compound	space group	method	remark	result
SnCs2GeBr4Cl2	Pmmm	PET-OMat-S (machine-learned potential)	-	unit cell volume 367.2 Å³; number of formula units Z 1
Be3SiAs2Se2	P-4m2	r2SCAN	-	unit cell volume (8 atoms) 144.7 Å³
AgS4Cl	I41/amd	WC	doubtful: the cell's symmetry or starting geometry may have kept it from a lower structure	unit cell volume 581.2 Å³; number of formula units Z 4
LiTaPt2	P4/mmm	LDA	-	unit cell volume 55.69 Å³; number of formula units Z 1
SbGa4PAs4	Cm	GFN1-xTB (tight binding)	-	unit cell volume 489.8 Å³; number of atoms in the cell 20
B1 zirconium mononitride	-	PBE	-	unit cell volume (8 atoms) 96.32 Å³
Ga4In2AsP3Sb2	C2	r2SCAN	-	unit cell volume 603.6 Å³; number of formula units Z 2
LiMgAl2	I4/mmm	r2SCAN	-	unit cell volume (8 atoms) 140.6 Å³